DFT results

Ca2MgMnSe4 [P2/m], at 300 K; r²SCAN; grain-interior phonon thermal conductivity parallel to a at 100 nm grain size 2.5 W/mK; lattice thermal conductivity along the b axis within a single 100 nm grain 2.6 W/mK; κ_L ∥ c (within one 100 nm grain) 2.5 W/mK